DFT results

Compound & Symmetry & System & Functional & Remark & Result & expt. \\
\hline
TiS$_{5}$ & Cmcm & - & r2SCAN+D4 & - & density 2.82 g/cm³; energy above competing phases 105 meV/atom; states at Fermi level 0.00 per eV per atom & - \\
GaSCl & Pca2$_{1}$ & - & r2SCAN+rVV10 & - & density 3.22 g/cm³; energy above competing phases -29 meV/atom; cohesive energy 3.56 eV/atom & - \\
Al$_{32}$SbN$_{31}$ & P$\bar{4}$3m & - & r2SCAN & - & density 3.40 g/cm³; energy above competing phases 127 meV/atom; cohesive energy 5.62 eV/atom & - \\
Zn$_{2}$MgCa$_{8}$ & C2/m & - & r2SCAN & - & density 2.07 g/cm³ & - \\
Cu3ZnW4O16 & P1 & - & r2SCAN+U & - & density 7.79 g/cm³; energy above competing phases 3 meV/atom & - \\
InSiSe$_{3}$ & C2/m & - & r2SCAN+rVV10 & - & density 3.84 g/cm³; energy above competing phases 148 meV/atom; cohesive energy 3.58 eV/atom & - \\
Li11Pt2Au2 & P4/mmm & - & r2SCAN & - & density 6.27 g/cm³; energy above competing phases 43 meV/atom; cohesive energy 2.76 eV/atom; states at Fermi level 0.22 per eV per atom & - \\
Heusler GaNbNi$_{2}$ & - & - & r2SCAN & - & density 8.90 g/cm³; energy above competing phases 40 meV/atom; cohesive energy 5.00 eV/atom; states at Fermi level 0.52 per eV per atom & - \\
NbZr$_{3}$C$_{4}$ & R$\bar{3}$m & - & r2SCAN & - & density 6.85 g/cm³; energy above competing phases 7 meV/atom; cohesive energy 7.67 eV/atom; states at Fermi level 0.25 per eV per atom & - \\
Ag$_{2}$Ca & P6/mmm & - & r2SCAN & - & density 6.023 g/cm³; mean distance to the nearest neighbour 2.906 Å; lattice constant a 4.709 Å; lattice constant c 3.673 Å; mean distance from Ca to its 12 nearest neighbours 3.281 Å & - \\
stannite Cu2ZnSiS4 & I-42m & - & r2SCAN & - & density 4.05 g/cm³; energy above competing phases -12 meV/atom; cohesive energy 3.89 eV/atom & Cu2ZnSiS4 (wurtz-stannite, Pmn21): density = 3.968 g/cm³ (300 K, X-ray) \\
OsN$_{3}$F$_{2}$ & P$\bar{1}$ & - & r2SCAN+rVV10 & - & density 4.99 g/cm³; energy above competing phases 58 meV/atom; cohesive energy 4.87 eV/atom & - \\
Mo$_{2}$Ni$_{5}$TeO$_{14}$ & R3 & - & r2SCAN+U+rVV10 & - & density 5.36 g/cm³; energy above competing phases 81 meV/atom & - \\
Pd$_{3}$As$_{2}$S$_{6}$ & P$\bar{3}$m1 & - & rev-vdW-DF2 & - & density 4.97 g/cm³; energy above competing phases 18 meV/atom & - \\
AuPO4 & C2/c & - & r2SCAN & - & density 5.70 g/cm³; energy above competing phases -123 meV/atom; cohesive energy 4.46 eV/atom & - \\
Zn3SbI2Cl & Pm & - & r2SCAN+rVV10 & - & density 4.67 g/cm³; energy above competing phases 47 meV/atom; cohesive energy 2.29 eV/atom & - \\
La3NTe3 & P-1 & - & r2SCAN+rVV10 & - & density 6.18 g/cm³; cohesive energy 5.45 eV/atom & - \\
RuPd & P$\bar{3}$m1 & 4:4 superlattice & r2SCAN & - & density 12.13 g/cm³; mean distance to the nearest neighbour 2.661 Å; lattice constant a 2.724 Å; lattice constant c 17.68 Å; mean distance from Ru to its 12 nearest neighbours 2.683 Å; mean distance from Pd to its 12 nearest neighbours 2.755 Å & - \\
Pt$_{9}$Ca$_{2}$Ge$_{3}$ & C2/c & - & r2SCAN & - & density 14.62 g/cm³; energy above competing phases 23 meV/atom; cohesive energy 5.46 eV/atom; states at Fermi level 0.29 per eV per atom & - \\
amorphous Si25Ge18Sb8Se49 & - & - & r2SCAN+rVV10 & a learned potential made the glass & density 4.037 g/cm³; Young's modulus 26.517 GPa; mean coordination 2.943; mean bond length 2.409 Å; formation energy -0.200 eV/atom & - \\
Co3Pt & I4/mmm & - & r2SCAN & - & density 12.7 g/cm³ & - \\
ZrSrN$_{2}$ & R$\bar{3}$m & - & r2SCAN & - & density 5.89 g/cm³; energy above competing phases -85 meV/atom; cohesive energy 5.83 eV/atom & - \\
YHSe & P-6m2 & - & r2SCAN+rVV10 & - & density 5.67 g/cm³; energy above competing phases -109 meV/atom; cohesive energy 4.82 eV/atom & - \\
CrScF$_{5}$ & Pnma & - & r2SCAN+U & - & density 3.10 g/cm³; energy above competing phases 36 meV/atom & - \\